orthorhombic yttrium oxyborate (Y₃BO₆) in Cmc2₁
functional: DFT-r2SCAN
bulk modulus divided by modulus of rigidity: 2.08
speed of longitudinal sound waves: 6.90 km/s
speed of sound (transverse waves): 3.74 km/s
vm: 4.17 km/s
Debye temperature (ΘD): 540 K
minimal lattice thermal conductivity (k_min): 1.5 W/mK

tetragonal dialuminum trisulfide (Al₂S₃) in I4₁/amd
functional: DFT-r2SCAN
bulk modulus divided by modulus of rigidity: 1.75
speed of longitudinal sound waves: 7.18 km/s
speed of sound (transverse waves): 4.09 km/s
vm: 4.55 km/s
Debye temperature (ΘD): 511 K
minimal lattice thermal conductivity (k_min): 1.2 W/mK

Ba3Pd2Ga2 in Immm
functional: DFT-r2SCAN
remark: metallic, and in good metals electrons carry most of the heat
bulk modulus divided by modulus of rigidity: 4.35
speed of longitudinal sound waves: 2.74 km/s
speed of sound (transverse waves): 1.15 km/s
vm: 1.30 km/s
Debye temperature (ΘD): 124 K
minimal lattice thermal conductivity (k_min): 0.29 W/mK

MgZn2-type ThMn₂
functional: DFT-r2SCAN
remark: metallic, and in good metals electrons carry most of the heat
bulk modulus divided by modulus of rigidity: 1.24
speed of longitudinal sound waves: 3.69 km/s
speed of sound (transverse waves): 2.30 km/s
vm: 2.54 km/s
Debye temperature (ΘD): 276 K
minimal lattice thermal conductivity (k_min): 0.62 W/mK

monoclinic praseodymium diphosphide (PrP₂) in P2₁/c
functional: DFT-r2SCAN
remark: metallic, and in good metals electrons carry most of the heat
bulk modulus divided by modulus of rigidity: 1.58
speed of longitudinal sound waves: 5.38 km/s
speed of sound (transverse waves): 3.15 km/s
vm: 3.50 km/s
Debye temperature (ΘD): 370 K
minimal lattice thermal conductivity (k_min): 0.82 W/mK

Li3Nb4O12 in P1
functional: DFT-r2SCAN
bulk modulus divided by modulus of rigidity: 1.63
speed of longitudinal sound waves: 6.25 km/s
speed of sound (transverse waves): 3.63 km/s
vm: 4.03 km/s
Debye temperature (ΘD): 534 K
minimal lattice thermal conductivity (k_min): 1.5 W/mK

C6H8O6U in P-1
functional: r2SCAN+rVV10
bulk modulus divided by modulus of rigidity: 1.86
speed of longitudinal sound waves: 3.22 km/s
speed of sound (transverse waves): 1.80 km/s
vm: 2.01 km/s
Debye temperature (ΘD): 276 K
minimal lattice thermal conductivity (k_min): 0.81 W/mK

monoclinic Zr₂RhCu in P2₁/m
functional: DFT-r2SCAN
remark: metallic, and in good metals electrons carry most of the heat
bulk modulus divided by modulus of rigidity: 3.61
speed of longitudinal sound waves: 4.91 km/s
speed of sound (transverse waves): 2.21 km/s
vm: 2.49 km/s
Debye temperature (ΘD): 284 K
minimal lattice thermal conductivity (k_min): 0.76 W/mK